DFT results

1. EuCu11SiO16P3 (space group Cm): r2SCANh (remark: the magnetic order is undecided) magnetization M 0.22 Bohr magnetons per atom
2. SnPb4Se2Te3 (space group R3m): HSE06 computed Eg 0.60 eV
3. boron monosulfide (BS) (space group P-3m1): optB86b-vdW mean atomic volume 13.9 Å³ per atom
4. C7NBrF4 (space group Pna21): r2SCAN+rVV10 F 2p orbital occupancy per atom 5.2, VBM-referenced center of mass of the occupied F 2p partial DOS -5.96 eV
5. titanium(I) fluoride (TiF) (space group R-3m), +2% biaxial strain in the (0001) plane: r2SCAN+D3(BJ) lowest Γ-point phonon frequency excluding acoustic modes (imaginary reported as negative) 155.0 cm-1
6. divanadium pentoxide (V2O5) (space group Cc), Ti substituting for vanadium, site 4a at 0.2 0.27 0.71, in the growth that favours it most: r2SCAN with HSE06 band edges (remark: further charges may be stable) formation energy at the VBM for charge state 0 2.19 eV, formation energy at the VBM for charge state -1 3.29 eV
7. lanthanum monoantimonide (LaSb) (space group P4/mmm): r2SCAN+rVV10 La 5d orbital occupancy per atom 2.1, La 4f orbital occupancy per atom 0.2, band center ε_4f − EF of occupied La states -1.61 eV, Sb 5s orbital occupancy per atom 1.6, band center ε_5s − EF of occupied Sb states -9.24 eV, Sb 5p orbital occupancy per atom 3.5
8. GdLi3As2 (space group P-3m1): r2SCAN effective hole mass parallel to the ab plane 1.3 m0, mh* along c 0.17 m0
9. Fe5Ni4 (space group I4/mmm): r2SCAN PDOS(EF) of iron 3d orbitals per eV per atom of Fe 0.39, PDOS(EF) of nickel 3d orbitals per eV per atom of Ni 0.27
10. Pd3MnY2Si4 (space group P-4m2): r2SCAN average Y Bader charge 1.74 e, average Mn Bader charge 0.52 e, average Pd Bader charge -0.88 e, average Si Bader charge -0.34 e
11. InRhCoZr (space group F-43m): r2SCAN real part ε1 of the complex permittivity for 633 nm light 12, Im(ε) at 633 nm 17
12. MoO2F (space group P4/mmm): r2SCAN smallest principal value of ħω_p 0.15 eV, ωp,mid/ωp,max (principal values) 1, solar absorptivity of a planar surface 42 %, visible light transmittance of a film 200 nm thick 32 %, localised surface plasmon Q factor (−ε1/ε2) for 555 nm light 0.00, R at 555 nm 31 %